Calculated properties

Calculations on BaTe2 (Pnma) with r²SCAN with spin–orbit coupling (remark: The undoped crystal's own electrons and holes change the coefficient by 10 μV/K or more up to 10¹⁸ per cm³ at 600 K and up to 10¹⁹ at 900 K, and the second set's often at heavier doping and lower temperature too. Those values, of which some even have their sign reversed, hang on the gap, and on giving electrons and holes the same relaxation time. r2SCAN usually makes a gap too narrow. HSE06 gives these bands a gap of 0.76 eV) yield a undoped Seebeck coefficient with scattering by density of states (300 K) of -410 μV/K, a undoped Seebeck coefficient with scattering by density of states (600 K) of -282 μV/K and a undoped Seebeck coefficient with scattering by density of states (900 K) of -223 μV/K.
With r2SCAN, we obtain for V3PtC (Pm-3m) an interband ε2 (3 eV) of 21 and an interband ε2 (5 eV) of 10.
With r2SCAN, we obtain for BaSrF4 (R-3m) a volume of 18.0 Å³/atom.
Calculations on GeB3 (Imma, orthorhombic) with HSE06 yield a volume of 10.6 Å³/atom.
Calculations on C7H11N3O (P21/m, monoclinic) with r²SCAN+rVV10 yield an energy above hull of 182 meV/atom, a cohesive energy of 4.57 eV/atom and a density of 1.34 g/cm³.
Calculations on HZO glass (Hf:Zr = 87:13) with r²SCAN+rVV10 (remark: a learned potential made the glass) yield a density of 8.92 g/cm³.
Calculations on Sn incorporated on the Ga sublattice (SnGa) in LiGaSi2O6 (C2/c, monoclinic) (defect formation energy minimized over growth conditions) with r²SCAN with HSE06 band edges (remark: The perfect crystal gains by a distortion that a defect or a carrier set off in another calculation, so it is probably unstable at 0 K, and these numbers are for the undistorted form) yield a formation energy with Fermi level in mid gap of -0.01 eV.
With r2SCAN, we obtain for Na3PS3 (P213, cubic) a nearest neighbours (P–S) of 2.13 Å and a nearest neighbours (Na–S) of 2.81 Å.
Calculations on PbGe2Si2 (Imm2, orthorhombic) (constrained to the SnGe2Si2 lattice) with r²SCAN+SOC yield a density of states within about 0.2 eV of the Fermi level of 0.039 states/eV per atom.
With r²SCAN+U, we obtain for ZnMn4O8 (R-3m, rhombohedral) a mean Bader charge (Zn) of 1.41 e, a mean Bader charge (Mn) of 1.87 e and a mean Bader charge (O) of -1.11 e.
Calculations on NaBiZnCl6 (P-31c) with r²SCAN+rVV10 yield a field gradient Vzz (Na) of -0.013 ×10²¹ V/m², a field gradient's asymmetry (Na) of 0.00, a quadrupole coupling size (Na) of 0.034 MHz, a highest NQR line (Na) of 0.017 MHz, a field gradient Vzz (Bi) of 4.95 ×10²¹ V/m² and a field gradient's asymmetry (Bi) of 0.00.
Calculations on a S-site vacancy (VS) in Cu2In2TeS3 (C2, monoclinic) (4c site (0.25, 0.73, 0.73), most favorable growth conditions for this defect) with r²SCAN with HSE06 band edges yield a formation energy with Fermi level in mid gap of 1.01 eV.
With r2SCAN, we obtain for Sc4As2SeS (P2/m, monoclinic) a permittivity at 633 nm (ε1) of 5.7 and a permittivity at 633 nm (ε2) of 5.1.
Calculations on the (101) facet of ScCoSi (Pnma, orthorhombic) with RPBE yield an adsorption energy of whole N2 in RPBE of -0.95 eV.
Calculations on MgAl2ZrO6 (P-3m1, trigonal) with TM yield a formation energy of -2.98 eV/atom.
Calculations on Rb4ZrTiAs4 (I222, orthorhombic) (constrained to the Rb4ZrTiSb4 lattice) with PBEsol+DMFT yield a calculated band gap of 0.63 eV.
With r²SCAN+U+rVV10, we obtain for Fr2AgMoCl6 (Fm-3m, cubic) an electrons per atom (filled shells, Ag 4d) of 9.9, a band centre from the valence band top (filled shells, Ag 4d) of -1.66 eV, an electrons per atom (filled shells, Mo 4d) of 4.5, a band centre from the valence band top (filled shells, Mo 4d) of -2.38 eV, an electrons per atom (filled shells, Cl 3p) of 5.6 and a band centre from the valence band top (filled shells, Cl 3p) of -2.08 eV.
Calculations on MnGaAlSe4 (I-4, tetragonal) with r²SCAN+rVV10 and HSE06 yield a largest shear thickness coupling k2 of 0.6 %, a largest clamped film e31f of 0.15 C/m² and a largest harvesting figure of 0.31 GPa.
Calculations on Co3RhSi8 (Pm-3m) with r2SCAN yield a density of 5.33 g/cm³, an energy above competing phases of 24 meV/atom, a cohesive energy of 5.17 eV/atom and a states at Fermi level of 0.32 per eV per atom.
With r²SCAN+rVV10, we obtain for Y3In3ZrSe8 (R-3m) an energy above hull of 34 meV/atom, a cohesive energy of 4.74 eV/atom and a density of 5.14 g/cm³.
With r2SCAN, we obtain for La2Pt4InSi3 (P-4m2, tetragonal) an electrons per atom (filled shells, La 5d) of 2.1, a band centre from the Fermi level (filled shells, La 5d) of -2.90 eV, an electrons per atom (filled shells, La 4f) of 0.2, a band centre from the Fermi level (filled shells, La 4f) of -2.35 eV, an electrons per atom (filled shells, Pt 5d) of 8.9 and a band centre from the Fermi level (filled shells, Pt 5d) of -3.97 eV.
With PBEsol, we obtain for cadmium cyanamide (CdCN2) (R-3m, rhombohedral) (+0.75% [11-20] uniaxial strain) a static dielectric constant of 12.2.
Calculations on Au2ZnSnTe4 (I-4, tetragonal) with r2SCAN yield a volume of 31.5 Å³/atom.
With r2SCAN, we obtain for Y3N (C2/m, monoclinic) a largest atomic moment of 0.23 μB, a magnetisation of 0.00 T, a size of the spin polarisation at Fermi level of 0.00 % and a lead of parallel spins over the best other order of -37 meV per magnetic atom.